Calculated properties

formula  symmetry  functional  result
Co3Ta3N  Fd-3m  DFT (r2SCAN)  energy above hull (E_hull) 39 meV atom⁻¹; cohesive energy Ec 6.61 eV atom⁻¹; D(EF) 0.76 per eV per atom; bare Sommerfeld coefficient 12.60 mJ/(mol K²); crystallographic density Dx 13.69 g/cm3; ΔHf (incl. SOC) -0.492 eV atom⁻¹
Bi2ZnSrK2  Pmc21  r2SCAN+rVV10  energy above hull (E_hull) 8 meV atom⁻¹; cohesive energy Ec 2.39 eV atom⁻¹; D(EF) 0.004 per eV per atom; bare Sommerfeld coefficient 0.054 mJ/(mol K²); crystallographic density Dx 5.38 g/cm3; ΔHf (incl. SOC) -0.612 eV atom⁻¹
Cu3PdY4  Pmm2  DFT (r2SCAN)  energy above hull (E_hull) 6 meV atom⁻¹; cohesive energy Ec 4.44 eV atom⁻¹; D(EF) 0.70 per eV per atom; bare Sommerfeld coefficient 13.12 mJ/(mol K²); crystallographic density Dx 6.22 g/cm3
Ga5CoCa  P4/mmm  DFT (r2SCAN)  energy above hull (E_hull) 71 meV atom⁻¹; cohesive energy Ec 3.30 eV atom⁻¹; D(EF) 0.36 per eV per atom; bare Sommerfeld coefficient 5.88 mJ/(mol K²); crystallographic density Dx 6.22 g/cm3